{"formula": "BaCa2O3", "sg": "P-3m1", "case": "(10-12) surface", "xc": "r2SCAN", "surface energy [J/m2]": 0.50}
{"formula": "Y2PdGa", "sg": "P4/mmm", "case": "(110) surface, 4.9 Å film", "xc": "r2SCAN+SOC", "surface energy [J/m2]": 1.14}
{"formula": "H6 Ru1 Sr2 (110) surface", "sg": "Fm-3m", "case": "8.0-Å-thick slab", "xc": "r2SCAN", "surface energy [J/m2]": 0.81}
{"formula": "Cu3ZnTe4", "sg": "Cm", "case": "(001) surface", "xc": "r2SCAN+rVV10", "surface energy [J/m2]": 0.52}
{"formula": "As4 C6 Zr9 (01-18) surface", "sg": "R-3m", "xc": "r2SCAN", "surface energy [J/m2]": 1.63}
{"formula": "C4 Hf1 Nb5 (100) surface", "sg": "C2/m", "case": "6.6-Å-thick slab", "xc": "mBEEF", "remark": "doubtful: it includes the strain energy of another functional's geometry", "surface energy [J/m2]": 2.11}
{"formula": "HoPdGa", "sg": "Pnma", "case": "(001) surface, ending in Ga over Pd", "xc": "r2SCAN", "surface energy [J/m2]": 1.60}
{"formula": "Ge3 Li2 Mg1 (130) surface", "sg": "Cmcm", "xc": "r2SCAN+rVV10", "surface energy [J/m2]": 0.77}
{"formula": "Al1 Hf1 N1 Ti2 (130) surface", "sg": "Cmcm", "xc": "r2SCAN", "surface energy [J/m2]": 2.06}
{"formula": "MnFe3", "sg": "P63/mmc", "case": "(0001) surface, 3.9 Å film", "xc": "MEAM (force field)", "surface energy [J/m2]": 1.90}
{"formula": "NbMoMnB2", "sg": "P4/mbm", "case": "(111) surface", "xc": "r2SCAN", "surface energy [J/m2]": 3.16}
{"formula": "Be1 Ga2 Hf1 (101) surface", "sg": "P4/mmm", "xc": "PBEsol", "surface energy [J/m2]": 1.79}
{"formula": "F5 K1 O1 P1 (1-10) surface", "sg": "P-1", "xc": "r2SCAN+rVV10", "surface energy [J/m2]": 0.18}
{"formula": "Be2 Po1 Te1 (102) surface", "sg": "I-42d", "xc": "r2SCAN+rVV10", "surface energy [J/m2]": 0.53}
{"formula": "B2 K1 Na1 O10 Te2 (100) surface", "sg": "Pna2_1", "xc": "r2SCAN", "remark": "may be polar", "surface energy [J/m2]": 0.97}
{"formula": "KZnSb", "sg": "P63/mmc", "case": "(11-20) surface, 4.5 Å film", "xc": "PET-OMat-S (machine-learned potential)", "surface energy [J/m2]": 0.32}
{"formula": "Pt4SeS3", "sg": "P-42m", "case": "(001) surface", "xc": "r2SCAN", "remark": "may be polar", "surface energy [J/m2]": 1.11}
{"formula": "Cu1 In1 Nb1 Rh1 (110) surface", "sg": "F-43m", "case": "6.7-Å-thick slab", "xc": "PET-OMat-S (machine-learned potential)", "surface energy [J/m2]": 1.53}
{"formula": "S5 Sc6 (110) surface", "sg": "C2/m", "case": "5.2-Å-thick slab", "xc": "PBEsol", "surface energy [J/m2]": 1.26}
{"formula": "Au3 Bi4 Lu3 (321) surface", "sg": "I-43d", "xc": "r2SCAN", "remark": "may be polar", "surface energy [J/m2]": 0.79}
{"formula": "Al5 In4 Sb9 (310) surface", "sg": "I-4m2", "xc": "r2SCAN+rVV10", "remark": "may be polar", "surface energy [J/m2]": 0.81}
{"formula": "beta1-NiZn (101) surface", "case": "spin-unpolarized", "xc": "r2SCAN", "surface energy [J/m2]": 1.67}
{"formula": "TaMoN2", "sg": "P-6m2", "case": "(20-21) surface", "xc": "r2SCAN", "surface energy [J/m2]": 1.94}
{"formula": "Cs2BaI4", "sg": "R-3", "case": "(3-1-21) surface", "xc": "r2SCAN", "surface energy [J/m2]": 0.12}
{"formula": "cubic CaTiO3", "sg": "Pm-3m", "case": "(100) surface", "xc": "r2SCAN", "remark": "perhaps lowered by a distortion", "surface energy [J/m2]": 1.19}
{"formula": "As1 C1 Zr3 (110) surface", "sg": "Cmcm", "case": "13.3-Å-thick slab", "xc": "PBEsol", "surface energy [J/m2]": 2.46}
{"formula": "Ca3 Cu4 Sr1 (11-20) surface", "sg": "P3m1", "case": "10.4-Å-thick slab", "xc": "SevenNet-l3i5 (machine-learned potential)", "surface energy [J/m2]": 0.45}
{"formula": "Sc3Ni8Ag", "sg": "R3m", "case": "(0001) surface", "xc": "r2SCAN", "surface energy [J/m2]": 1.81}
{"formula": "Tm2Mo3Si4", "sg": "P21/c", "case": "(011) surface", "xc": "r2SCAN", "surface energy [J/m2]": 2.09}
{"formula": "P1 S2 Se1 Tl1 (010) surface", "sg": "Immm", "xc": "r2SCAN+rVV10", "surface energy [J/m2]": 0.27}
{"formula": "Ir1 Rh1 Sb1 (013) surface", "sg": "Pnma", "xc": "r2SCAN", "surface energy [J/m2]": 1.19}
{"formula": "Re5 Sc3 W1 (01-18) surface", "sg": "R-3m", "xc": "r2SCAN", "surface energy [J/m2]": 2.88}